Computed values

We ran mBEEF on MoFe2AuN (P4/mmm) and found that its unit cell volume is 62.29 Å³ and its number of atoms in the cell is 5.
We ran r²SCAN+rVV10 on the manganese gallium oxide MnGa2O4 (C2/m) (remark: not the ground state) and found that its unit cell volume (14 atoms) is 149.2 Å³ and its volume per atom is 10.66 Å³.
We ran r²SCAN+SOC on AgZnAu4Cd2Ba2 (C222) and found that its unit cell volume is 490.1 Å³ and its number of formula units Z is 2.
When the nickel boride Ni7B3 (P6_3mc) is calculated with revTPSS, the unit cell volume (20 atoms) is 176.8 Å³ and the volume per atom is 8.840 Å³.
When NaYAg2 intermetallic (P4/nmm) is calculated with r²SCAN+rVV10, the unit cell volume is 185.0 Å³, the number of atoms in the cell is 8 and the volume per atom is 23.13 Å³.
When the rubidium silver cadmium telluride RbAgCdTe2 (I-4m2) is calculated with PBEsol, the unit cell volume is 309.8 Å³ and the number of formula units Z is 2.
When the sodium bismuth telluride NaBiTe2 (R-3m) is calculated with PBEsol, the unit cell volume (hexagonal axes) is 384.8 Å³ and the number of atoms in the cell is 12.
We ran PET-OMAD-S (machine-learned potential) on SnSiGe2 (R3m) and found that its unit cell volume (hexagonal axes) is 296.6 Å³ and its number of atoms in the cell is 12.
We ran r2SCAN on Ge2SnSSe2 (I4mm) and found that its unit cell volume (12 atoms) is 286.9 Å³.
We ran SevenNet-l3i5 (machine-learned potential) on ZrMg2GeO6 (R3) and found that its unit cell volume (hexagonal axes) is 328.9 Å³, its number of formula units Z is 3 and its volume per atom is 10.96 Å³.
When the vanadium silicide VSi (Cmmm) is calculated with LDA, the unit cell volume is 49.22 Å³ and the number of atoms in the cell is 4.
We ran r2SCAN on the sodium rubidium potassium antimonide NaRbKSb (F-43m) and found that its unit cell volume (Z = 4) is 616.9 Å³ and its volume per atom is 38.55 Å³.